Computed values

[DFT-r2SCAN] CuRhSe2 in #11: CBM effective mass = 0.31 m₀
[DFT-r2SCAN] LaOsN3 in P21/c: E_coh with spin-orbit coupling = 5.71 eV per atom
[DFT-HSE06] Ag5HgSbO6 in #163: computed bandgap = 0.67 eV
[DFT-r2SCAN] Ta2S5 in #15: V/N = 21.9 A^3/atom
[DFT-r2SCAN] Ba2CrSbO6 in #225: bulk modulus B = 162 GPa
[r2SCAN+rVV10] TlBiGeS4 in P21/c: E_hull = 0.0 meV per atom, crystal binding energy relative to isolated atoms = 3.52 eV per atom, mass density = 5.72 g/cm^3, heat of formation with spin-orbit effects included = -0.409 eV per atom
[r2SCAN+rVV10] Rb4Ce3SmS8 in #166: E_hull = 1 meV per atom, mass density = 4.15 g/cm^3, M_tot (excl. Sm 4f) = 1 μB per formula unit
[r2SCAN + SOC] Sr3GaN3 in #176 (remark: The undoped crystal's own electrons and holes change the coefficient by 10 μV/K or more up to 10¹⁹ per cm³ at 900 K, and the second set's often at heavier doping and lower temperature too. Those values, of which some even have their sign reversed, hang on the gap, and on giving electrons and holes the same relaxation time. r2SCAN usually makes a gap too narrow. HSE06 gives these bands a gap of 1.43 eV): intrinsic σ/τ along the a axis at 600 K = 0.0023 ×10¹⁸ per Ω m s, intrinsic σ/τ along the a axis at 900 K = 0.074 ×10¹⁸ per Ω m s, undoped electrical conductivity over relaxation time along the c axis at 600 K = 0.0016 ×10¹⁸ per Ω m s, undoped electrical conductivity over relaxation time along the c axis at 900 K = 0.050 ×10¹⁸ per Ω m s
[DFT-PBEsol] PdHgF6 in #148: bulk modulus B = 27 GPa
[r2SCAN+rVV10] In2AsP in #115: V/N = 26.8 A^3/atom
[r2SCAN+rVV10] Ta2WSe6 in #12: imaginary dielectric function ε_2 (interband only) at 0.5 eV = 26, imaginary dielectric function ε_2 (interband only) at 0.75 eV = 11, imaginary dielectric function ε_2 (interband only) at 1 eV = 9.0, imaginary dielectric function ε_2 (interband only) at 1.25 eV = 5.7, imaginary dielectric function ε_2 (interband only) at 1.5 eV = 5.6, imaginary dielectric function ε_2 (interband only) at 2 eV = 8.6
[DFT-r2SCAN] LiAgScAlSe4 in I-4: stiffness matrix element C44 = 15.97 GPa, highest zone-center phonon frequency of the computed cell = 353.8 cm-1, polycrystalline Poisson's ratio ν (Hill average) = 0.369, polycrystalline longitudinal sound velocity = 3.838 km s⁻¹, transverse acoustic velocity v_T in polycrystalline form = 1.751 km s⁻¹, Debye temperature (elastic) = 199.8 K
[r2SCAN+rVV10] LaO in P-3m1 (remark: the magnetic order is undecided): highest magnetic moment on any atom = 0.09 Bohr magnetons, net magnetization = 0.04 T, magnitude of the spin polarisation of the Fermi-level density of states = 20 %
[DFT-r2SCAN] MgNiZn2 in #139: Mg-site V_zz = 1.29 ×10²¹ V/m², Mg quadrupolar asymmetry parameter η_Q = 0.00, Mg NQCC (absolute value) = 6.21 MHz, highest ν_NQR(Mg) = 1.86 MHz, Ni-site V_zz = -0.33 ×10²¹ V/m², Ni quadrupolar asymmetry parameter η_Q = 0.00
[r2SCAN+rVV10] AgInSe2 in R-3m, neutral In vacancy, In-rich: ΔE_f = 2.77 eV
[DFT-r2SCAN] TeO2 glass, Te-site Mo (MoTe), mean over sites, Fermi level at the valence band's top, against bcc Mo and trigonal Te (remark: the same calculation in HSE06 failed its lab check; a learned potential made the glass): formation energy of the +2 charge state = -5.97 eV, formation energy of the +1 charge state = -4.09 eV, formation energy of the 0 charge state = -2.35 eV, formation energy of the -1 charge state = -0.02 eV
[DFT-HSE06] BaAu2SnS4 in #20, Ba-site K (KBa): (1-/0) acceptor level above the valence band = 0.05 eV, (1-/0) acceptor level below the conduction band = 1.43 eV
[r2SCAN+U] CaNiP2O7 in #2: Neel temperature = 9.4 K, magnetic transition temperature (MFA) = 16 K, Curie-Weiss temperature θ_CW = -5.5 K, energy width of the spin-wave spectrum = 5.6 meV, maximum magnon velocity v_max = 2.0 km s⁻¹, smallest spin wave velocity = 0.77 km s⁻¹
[DFT-r2SCAN] Ag2F5 in #2, (10-2)-oriented surface, F termination above F and F: Δz of surface F (positive away from the slab center) = -0.02 Å
[r2SCAN+rVV10 shifted to the HSE06 gap] C4H8Cl2NpO3 in #15: refractive index n (λ → ∞) = 1.74, electronic part of the relative permittivity (ε_el) = 3.01, n(589 nm) = 1.78, zero-frequency electronic birefringence Δn(0) = 0.029, Δn at 589 nm = 0.072, constringence = 18
[DFT-r2SCAN] BaMgIn in #62: plasma frequency ω_p = 2.60 eV, rms Fermi velocity ⟨v_F²⟩^(1/2) = 2.96 ×10⁵ m/s, ρλ = 23.7 ×10⁻¹⁶ Ω m², smallest intraband plasma frequency = 2.40 eV, plasma frequency along the direction where it is highest = 2.92 eV, product of resistivity and electron mean free path along the most favourable axis = 18.6 ×10⁻¹⁶ Ω m²
[DFT-r2SCAN] Sr5(BO3)3Br in #20: 44 component of the elastic stiffness tensor in Voigt notation = 27.9 GPa, 55 component of the elastic stiffness tensor in Voigt notation = 11.4 GPa, 66 component of the elastic stiffness tensor in Voigt notation = 29.5 GPa
[DFT (LDA)] NbAl7 in Fm-3m: V/N = 15.6 A^3/atom
[DFT-r2SCAN] TaPt3Cu in #15: average partial charge on tantalum by Bader partitioning = 1.76 e, average partial charge on platinum by Bader partitioning = -0.66 e, average partial charge on copper by Bader partitioning = 0.23 e